Calculated properties

TaVPd4Ni2 (C222, orthorhombic)
functional: PET-OMat-S (machine-learned potential)
cell volume V: 225.8 Å³
number of atoms in the cell: 16

CrNi2Ag (P4/mmm, tetragonal)
functional: hybrid DFT (HSE06)
cell volume V: 49.09 Å³
number of atoms in the cell: 4

SmZn2Ge2 (I4/mmm)
functional: DFT (r2SCAN)
cell volume V (10 atoms): 189.6 Å³

Ca3PbTi4O12 (Pm, monoclinic)
functional: r2SCAN+rVV10
cell volume V (20 atoms): 227.8 Å³